Compound	Symmetry	Case	Method	Remark	Result	expt.
Cd₂AsI	I-42d, no. 122	under 2 GPa	HSE06	-	lowest ω_opt(Γ) (< 0 if imaginary) 25.13 cm^-1	-
Ni₂Cu₂Al	I4/mmm, no. 139	-1% isotropic strain within the (001) plane	GGA-PBEsol	-	lowest ω_opt(Γ) (< 0 if imaginary) 163.2 cm^-1	-
YScCu₂O₂Te₂	P4mm, no. 99	using the YScCu₂O₂Se₂ cell parameters	r²SCAN	-	lowest ω_opt(Γ) (< 0 if imaginary) 76.81 cm^-1; mean electronic dielectric constant ε_∞ 9.334; zero-frequency electronic refractive index (directional average) 3.055	-
HgZn2SeTe2	P3m1	-	PET-MAD-S 1.6 (machine-learned potential)	-	lowest ω_opt(Γ) (< 0 if imaginary) 25.20 cm^-1; κ_l,avg (300 K) 1.587 W/m·K; basal-plane (⊥ c) lattice thermal conductivity at T = 300 K 1.890 W/m·K; phonon thermal conductivity along the c-axis at 300 K 0.979 W/m·K; directionally averaged lattice thermal conductivity at 300 K without isotope scattering 1.608 W/m·K	-
kotulskite (PdTe)	-	+2.4% uniaxial deformation along [1-100]	r²SCAN	-	lowest ω_opt(Γ) (< 0 if imaginary) 60.24 cm^-1	-
WMnRuAl	F-43m, no. 216	-	GGA-PBEsol	-	lowest ω_opt(Γ) (< 0 if imaginary) 164.4 cm^-1	-
Zr₂N	P-3m1, no. 164	-	r²SCAN	-	lowest ω_opt(Γ) (< 0 if imaginary) 146.2 cm^-1	-
bromellite (BeO)	-	-2% isotropic strain within the (10-10) plane	r²SCAN	-	lowest ω_opt(Γ) (< 0 if imaginary) 339.4 cm^-1; κ_l,avg (300 K) 411.1 W/m·K; basal-plane (⊥ c) lattice thermal conductivity at T = 300 K 406.6 W/m·K; phonon thermal conductivity along the c-axis at 300 K 420.1 W/m·K; directionally averaged lattice thermal conductivity at 300 K without isotope scattering 420.5 W/m·K	unstrained BeO (P63mc): thermal conductivity 240 W/(m K) (99.5% pure ceramic), thermal conductivity 270 W/(m K) (ceramic, 298 to 573 K); unstrained BeO (bromellite, P63mc): thermal conductivity 370 W/(m K) (in the basal plane)
skippenite (Bi2Se2Te)	R-3m	+0.75% biaxial strain in the (0001) plane	HSE06+D3(BJ)	-	lowest ω_opt(Γ) (< 0 if imaginary) 46.11 cm^-1	-
ClF	P2₁/c, no. 14	under 6 GPa	HSE06+D3	-	lowest ω_opt(Γ) (< 0 if imaginary) 85.30 cm^-1	-
RbTaF₆	Fm-3m, no. 225	-	GGA-PBEsol	doubtful: two programs disagree under PBEsol	lowest ω_opt(Γ) (< 0 if imaginary) 20.05 cm^-1	-
BaIrGeO₆	P312, no. 149	-	HSEsol	not the ground state	lowest ω_opt(Γ) (< 0 if imaginary) 90.07 cm^-1	-
Ti₄RhPd	P4/mmm, no. 123	-3% isotropic strain within the (001) plane	r²SCAN	-	lowest ω_opt(Γ) (< 0 if imaginary) 93.84 cm^-1	-
SiC	Imm2, no. 44	under 10 GPa	GGA-PBEsol	-	lowest ω_opt(Γ) (< 0 if imaginary) 227.7 cm^-1; κ_l,avg (300 K) 243.8 W/m·K; directionally averaged lattice thermal conductivity at 300 K without isotope scattering 265.5 W/m·K	SiC (4H, P63mc) at ambient pressure: thermal conductivity 4.9 W/(cm K) (300 K)
β-C₂H₂O₄	-	under 1 GPa	rVV10	-	lowest ω_opt(Γ) (< 0 if imaginary) 77.17 cm^-1	-
Sr₂CuO₂F₂	I4/mmm, no. 139	-	HSE06	-	lowest ω_opt(Γ) (< 0 if imaginary) 122.2 cm^-1	-
NiWSe₄	P2/c, no. 13	-	HSE06	-	lowest ω_opt(Γ) (< 0 if imaginary) -62.71 cm^-1	-
MnCoNi₄	Pmm2, no. 25	under 20 GPa	GGA-PBEsol	-	lowest ω_opt(Γ) (< 0 if imaginary) 125.2 cm^-1	-
TaNbWCu	P4mm, no. 99	-	SevenNet-0 (machine-learned potential)	-	lowest ω_opt(Γ) (< 0 if imaginary) 68.89 cm^-1	-
CaNb₂O₆	C2/m, no. 12	-	HSE06	-	lowest ω_opt(Γ) (< 0 if imaginary) 146.6 cm^-1	-
LaHf₂Zn₃In₆	C2/m, no. 12	-	GGA-PBEsol	-	lowest ω_opt(Γ) (< 0 if imaginary) 48.37 cm^-1	-
CsHg₂AlTe₄	I222, no. 23	-	GGA-PBEsol	-	lowest ω_opt(Γ) (< 0 if imaginary) 13.53 cm^-1	-
Rb₂Cd₂SSe₂	C2/m, no. 12	-	r²SCAN	-	lowest ω_opt(Γ) (< 0 if imaginary) 33.14 cm^-1; mean electronic dielectric constant ε_∞ 4.599; zero-frequency electronic refractive index (directional average) 2.145	-
YbNi₂Si₂	I4/mmm, no. 139	-0.75% isotropic strain within the (100) plane	MACE-MPA-0 (machine-learned potential)	-	lowest ω_opt(Γ) (< 0 if imaginary) 131.9 cm^-1	-